Calculated properties

Crystal; Symmetry; Theory; Result
AgPtBa2; #11; r2SCAN; "Pt–Ag nearest-neighbor distance 2.93 Å; Ba–Pt nearest-neighbor distance 3.29 Å"
Ag4Y; #87; r2SCAN; "dNN(Ag–Ag) 2.89 Å; Y–Ag nearest-neighbor distance 3.02 Å"
In5AuTe8; #5; r²SCAN+rVV10; "Au–Te nearest-neighbor distance 2.73 Å; In–Te nearest-neighbor distance 2.77 Å"
LaBa2TeO6; #12; r2SCAN; "Te–O nearest-neighbor distance 2.07 Å; La–O nearest-neighbor distance 2.37 Å; Ba–O nearest-neighbor distance 2.71 Å"
In2Au4Sr3; #12; r2SCAN; "Au–In nearest-neighbor distance 2.77 Å; Sr–Au nearest-neighbor distance 3.19 Å"
Ce4N2Se3; #62; r2SCAN; "Ce–N nearest-neighbor distance 2.28 Å; Ce–Se nearest-neighbor distance 2.95 Å"
CuLaPBr; #166; r²SCAN+rVV10; "Cu–P nearest-neighbor distance 2.37 Å; La–P nearest-neighbor distance 2.87 Å; La–Br nearest-neighbor distance 3.07 Å"
NbGaO4; #12; r2SCAN; "Nb–O nearest-neighbor distance 1.80 Å; Ga–O nearest-neighbor distance 1.89 Å"